| Formula | Symmetry | Method | Result |
|---|---|---|---|
| La₂Rh₂Ga | Immm | r²SCAN | principal component of the electric field gradient at the lanthanum site 6.20 ×10²¹ V/m²; asymmetry parameter of the electric field gradient at La 0.33; absolute value of eQV_zz/h at the lanthanum nucleus 30.9 MHz; highest zero-field quadrupole resonance frequency of the La nuclei 6.55 MHz; principal component of the electric field gradient at the rhodium site 13.8 ×10²¹ V/m²; asymmetry parameter of the electric field gradient at Rh 0.54 |
| WMoCo₆ | Pmm2 | r²SCAN | maximum spin moment within an atomic sphere 1.53 μB |